First-principles data

Ba2Ti2SiO8 in Cm by DFT-r2SCAN → ΔH_f -3.29 eV/atom
Ti3PdPt2Ge3 in P3m1 by r2SCAN+rVV10 → ΔH_f -0.86 eV/atom
WPo3O9 in P-3 by r2SCAN+rVV10 → ΔH_f -1.44 eV/atom
CuInSiO4 in I-4 by DFT-r2SCAN → ΔH_f -1.88 eV/atom
PtBrCl in Cm by HSE06+D3 → ΔH_f -0.36 eV/atom
W2HI2Br3 in Ama2 by r2SCAN+U+rVV10 → ΔH_f -0.23 eV/atom
K2OsTaO6 in R-3m by r2SCAN+rVV10 → ΔH_f -2.25 eV/atom
BaHfS3 in Pm-3m by r2SCAN+rVV10 → ΔH_f -2.13 eV/atom
Li3Cu2SbO6 in C2/m by DFT-r2SCAN → ΔH_f -1.57 eV/atom
Li2InGa2 in R-3m by DFT-PBE → ΔH_f -0.20 eV/atom
LaPt5 in P6/mmm by revPBE → ΔH_f -0.75 eV/atom
NaAlGe in P4/nmm by DFT-r2SCAN → ΔH_f -0.26 eV/atom